Q: What does DFT (r2SCAN) give for inverse Heusler Fe$_{2}$NiSi?
A: The formation energy relative to the convex hull is 13 meV per atom, the atomisation energy per atom is 4.97 eV per atom, the N(E$_{F}$) is 0.43 per eV per atom, the band-structure Sommerfeld coefficient γ$_{band}$ is 4.08 mJ/(mol K²) and the density ρ is 7.41 g/cm3.

Task: estimate the DFT (r2SCAN) result for Zr3IrGa5 (P-62m).
Answer: formation energy relative to the convex hull 0.0 meV per atom, atomisation energy per atom 5.01 eV per atom, N(E$_{F}$) 0.33 per eV per atom, band-structure Sommerfeld coefficient γ$_{band}$ 6.93 mJ/(mol K²), density ρ 8.67 g/cm3 and formation energy with SOC -0.741 eV per atom

Q: What does DFT (r2SCAN) give for ScRuPdAl (P4mm)?
A: The formation energy relative to the convex hull is 45 meV per atom, the atomisation energy per atom is 5.36 eV per atom, the N(E$_{F}$) is 0.27 per eV per atom, the band-structure Sommerfeld coefficient γ$_{band}$ is 2.56 mJ/(mol K²) and the density ρ is 7.56 g/cm3.

Task: estimate the PBEsol+DMFT result for C1 In1 V2 (#194).
Answer: Sommerfeld parameter γ 6.968 mJ/(mol K²)